rhombohedral Na₂TcI₆ (R3̄) by vdW-DF3-opt1 → unit cell volume (hexagonal axes) 896.4 Å³, number of formula units Z 3, volume per atom 33.20 Å³
cubic elemental manganese (Fm3̄m) by DFT (PBE) (remark: doubtful) → unit cell volume (4 atoms) 43.18 Å³
hexagonal MnIr₂B₃ (P6̄2m) by r2SCAN meta-GGA → unit cell volume 59.16 Å³, number of atoms in the cell 6
orthorhombic Zn₂VO₄ (Imma) by r2SCAN meta-GGA → unit cell volume (Z = 4) 295.1 Å³, volume per atom 10.54 Å³
monoclinic InGaAl₂O₆ (Cm) by r2SCAN meta-GGA → unit cell volume 208.4 Å³, number of atoms in the cell 20, volume per atom 10.42 Å³
tetragonal Ca₂NbTiO₆ (P4/mmm) by DFT (PBE) → unit cell volume 124.0 Å³, number of formula units Z 1
monoclinic SnPb₂SiO₈ (C2/m) by HSE06 hybrid DFT → unit cell volume 280.0 Å³, number of atoms in the cell 24
orthorhombic GdClF₂ (Cmcm) by r2SCAN meta-GGA → unit cell volume 262.4 Å³, number of atoms in the cell 16, volume per atom 16.40 Å³